DFT results

We ran DFT-r2SCAN on P3 Rh6 Sc1 Si1 (P-6, hexagonal) and found that its mass density is 8.43 g/cm^3.